First-principles data

Within r²SCAN+rVV10, rhombohedral Ag4CoS3 (silver cobalt sulfide) [R-3] is found to have a unit cell volume (hexagonal axes, 48 atoms) of 817.4 Å³ and a volume per atom of 17.03 Å³.
Within PET-OMAD-S (machine-learned potential), trigonal ScGaBN3 [P3m1] is found to have a unit cell volume (Z = 2) of 125.6 Å³.
orthorhombic TiN2 (titanium nitride) [Pnnm] was studied in PBEsol, where its volume of the unit cell (Z = 2) equals 56.73 Å³ and its volume per atom equals 9.454 Å³.
zincblende AlAs [F-43m] was studied in r²SCAN, where its cell volume equals 183.6 Å³ and its number of formula units Z equals 4.
Within LDA, tetragonal BiPS4 [I-4] is found to have a cell volume (Z = 2) of 270.9 Å³.
Within LDA, hexagonal Sr3Ca3As4P2 [P-62m] is found to have a unit-cell volume of 314.0 Å³ and a number of formula units Z of 1.
hexagonal intermetallic NiAl3 [P63/mmc] was studied in rSCAN, where its volume of the unit cell (Z = 2) equals 112.9 Å³.
Pu3I7Cl [P3m1] was studied in r²SCAN+rVV10, where its unit-cell volume equals 467.0 Å³ and its number of formula units Z equals 1.